{"compound": "Cs1 K4 O6 Re1", "space_group": "C2/m", "method": "r2SCAN shifted to the HSE06 gap", "refractive index at 589 nm (along b)": 1.99, "refractive index at 589 nm (at 29° from a)": 1.99, "refractive index at 589 nm (at 45° from c)": 2.05}
{"compound": "half-Heusler LiZnAs", "method": "r2SCAN", "strongest infrared line [cm-1]": 333, "strongest infrared line's intensity [km/mol]": 527, "total infrared intensity [km/mol]": 939, "highest polar longitudinal frequency [cm-1]": 361}
{"compound": "LiZr3Se6", "space_group": "P-3m1", "method": "r2SCAN+rVV10", "unscreened plasma energy of free electrons [eV]": 2.51, "least unscreened plasma energy over polarisations [eV]": 0.42, "lowest plasmon [eV]": 0.89, "interband onset [eV]": 0.33, "width of clear window above plasmon [eV]": 0.53, "sunlight absorbed by an opaque piece [%]": 66}
{"compound": "ordered Cs0.5Rb0.5YbBi", "space_group": "P4mm", "method": "r2SCAN+rVV10", "volume [Å³/atom]": 42.5}
{"compound": "Ge2 Nb2 Ru3", "space_group": "R3m", "system": "at 600 K", "method": "r2SCAN", "median free path (heat carriers) [nm]": 13, "median speed (heat carriers) [km/s]": 2.8, "median lifetime (heat carriers) [ps]": 5.0}
{"compound": "Fe4 Mg1 P12", "space_group": "Im-3", "method": "r2SCAN", "site moments (Mg) [μB]": -0.04}
{"compound": "F4 K2 O1 Ru1", "space_group": "Pbam", "method": "r2SCAN", "electrons per atom (filled shells, K 3p)": 6.0, "band centre from the valence band top (filled shells, K 3p) [eV]": -12.82, "electrons per atom (filled shells, Ru 4d)": 5.8, "band centre from the valence band top (filled shells, Ru 4d) [eV]": -3.25, "electrons per atom (filled shells, O 2p)": 4.8, "band centre from the valence band top (filled shells, O 2p) [eV]": -4.58}
{"compound": "Mn1 O6 Sb1 Zn2", "space_group": "P1", "method": "r2SCAN+U shifted to the HSE06 gap", "onset of direct absorption at 1 per μm [eV]": 2.98, "calculated onset above band gap [eV]": 0.08, "onset of direct absorption at 10 per μm [eV]": 3.78, "direct absorption at 589 nm [per μm]": 0.00, "efficiency of an ideal solar cell 0.5 μm thick by direct absorption [%]": 3.8}
{"compound": "Li3Rh2PaS6", "space_group": "C2/m", "method": "HSE06", "calculated gap of one spin [eV]": 2.49}
{"compound": "In2 La1 O6 Sc1", "space_group": "R-3", "method": "HSE06", "lowest optical phonon at the zone centre (negative if imaginary) [cm⁻¹]": 106.2}
{"compound": "P63/mmc WSe2(0001) on C2/m Al2O3(100)", "method": "r2SCAN+rVV10 with HSE06 band edges", "valence offset (film less substrate) [eV]": 2.75, "conduction offset (film less substrate) [eV]": -2.47}
{"compound": "double perovskite Ca2ScSbO6", "system": "(010) face, 5.6 Å film", "method": "HISS+SOC", "calculated smallest direct gap [eV]": 4.915}
{"compound": "Mn5Ga", "space_group": "Cmmm", "method": "Meep, on r2SCAN", "wire-grid extinction ratio at 248 nm [dB]": 30.4, "wire-grid transmittance at 248 nm [%]": 49}
{"compound": "cubic perovskite SrTiO3", "system": "+1.12% shear strain between [110] and [001]", "method": "r2SCAN+D3(BJ)-ATM", "energy relative to the unstrained cell [meV/atom]": 0.575, "shear stress [GPa]": 1.382}
{"compound": "NiPtF6", "space_group": "P-31c", "method": "HSE06", "sizes of the largest moments within atomic spheres (Ni) [μB]": 1.76}
{"compound": "As4 Ba2 Ga2 Sr1", "space_group": "C2/m", "method": "r2SCAN+SOC", "remark": "The undoped crystal's own electrons and holes change the coefficient by 10 μV/K or more up to 10¹⁹ per cm³ at 300 K, up to 10²⁰ at 600 K and up to 10²⁰ at 900 K, and the second set's often at heavier doping and lower temperature too. Those values, of which some even have their sign reversed, hang on the gap, and on giving electrons and holes the same relaxation time. r2SCAN usually makes a gap too narrow. HSE06 gives these bands a gap of 0.44 eV", "undoped conductivity over relaxation time (best conducting, 300 K) [×10¹⁸ per Ω m s]": 0.23, "undoped conductivity over relaxation time (best conducting, 600 K) [×10¹⁸ per Ω m s]": 3.3, "undoped conductivity over relaxation time (best conducting, 900 K) [×10¹⁸ per Ω m s]": 10, "undoped conductivity over relaxation time (second, 300 K) [×10¹⁸ per Ω m s]": 0.11, "undoped conductivity over relaxation time (second, 600 K) [×10¹⁸ per Ω m s]": 1.3, "undoped conductivity over relaxation time (second, 900 K) [×10¹⁸ per Ω m s]": 3.2}